DFT results

Compound & Symmetry & Method & Bulk elastic modulus [GPa] \\
\hline
CoNiS$_4$ & P2/m, No. 10 & r2SCAN+rVV10 & 71 \\
AlPd$_5$P & P4/mmm, No. 123 & r2SCAN & 185 \\